Computed values

CaRu2Ge2 (space group I4/mmm); DFT-r2SCAN; electrical resistivity at 300 K 26 μΩ cm
Bi3RbS5 (space group Pnma); G₀W₀@HSE06; smallest direct quasiparticle gap from G0W0 on top of HSE06 2.27 eV; smallest vertical gap relative to the band gap Eg, both from HSE06-based G₀W₀ 0.03 eV
Ir3Sr2Ge (space group R-3m); DFT-PBEsol; atomic volume 19 Å³/atom
Hg4K3 (space group Immm); DFT-r2SCAN; plasma energy ħω_p 3.64 eV; RMS Fermi velocity 5.96 ×10⁵ m/s; λ × ρ0 24.5 ×10⁻¹⁶ Ω m²; minimum unscreened plasma frequency 2.74 eV; ħω_p (max) 4.45 eV; resistivity–mean free path product along the best axis 16.5 ×10⁻¹⁶ Ω m²
RuMnZr2 (space group P4/mmm); DFT-r2SCAN; volume-normalised absorption cross-section of a small spherical particle in water over 400–700 nm 14 μm²/μm³; volume-normalised absorption cross-section of a small spherical particle in water over 700–1350 nm 3.9 μm²/μm³
KSe8 (space group I-4m2); DFT-r2SCAN; density of states within about 0.4 eV of the Fermi energy 0.417 states/eV per atom; highest Γ-point phonon frequency of the simulation cell 338.9 cm-1
PbCdSr2Te4 (space group P2/m); DFT-r2SCAN (remark: without LO-TO splitting); highest-frequency Γ mode without LO–TO splitting 137 cm-1
Mg12S10TeSe (space group C2); DFT-r2SCAN; atomic volume 24 Å³/atom